formula; symmetry; theory; result
Ga4O3; P2_12_12_1, #19; r²SCAN; "unit cell volume (56 atoms) 860.2 Å³; volume per atom 15.36 Å³"
Ba2SeH2; I4/mmm, #139; GGA-PBEsol; unit cell volume (10 atoms) 231.6 Å³
Nb4SiCN2; Pmm2; r²SCAN; "unit cell volume 100.4 Å³; number of atoms in the cell 8; volume per atom 12.55 Å³"
RbBrF6; R-3m, #166; WC; "unit cell volume (hexagonal axes) 401.2 Å³; number of atoms in the cell 24; volume per atom 16.72 Å³"
W7ReSi4; P4/mmm, #123; r²SCAN; "unit cell volume 174.7 Å³; number of formula units Z 1"
Y2O3; R-3c, #167; LDA; "unit cell volume (hexagonal axes) 414.0 Å³; number of formula units Z 6"
MgAs2O6; P4_2/mnm, #136; HSE; unit cell volume (18 atoms) 167.4 Å³
fluorite-type PtIn2; -; GGA-PBE; "unit cell volume 269.6 Å³; number of formula units Z 4"
chalcopyrite LiGaTe2; I-42d, #122; GGA-PBEsol; "unit cell volume 469.7 Å³; number of atoms in the cell 16"
Al3Ni2; Immm; r²SCAN; "unit cell volume 130.1 Å³; number of atoms in the cell 10"
K2OsCdH6; P-3m1; r²SCAN; "unit cell volume 157.0 Å³; number of atoms in the cell 10; volume per atom 15.70 Å³"
Ti3Fe2Zn; P4/mmm, #123; PET-OMat-S (machine-learned potential); "unit cell volume 82.56 Å³; number of atoms in the cell 6"
BaCoTe2O8; C2/m, #12; r2SCAN+U; unit cell volume (Z = 2) 391.7 Å³
NbNi2Zn3; P4/mmm; r²SCAN; "unit cell volume 77.94 Å³; number of atoms in the cell 6"
AgCuPS4; I-4; GGA-PBEsol; "unit cell volume 293.0 Å³; number of atoms in the cell 14"
W4Mo3; C2/m, #12; GGA-PBEsol; "unit cell volume 217.5 Å³; number of formula units Z 2"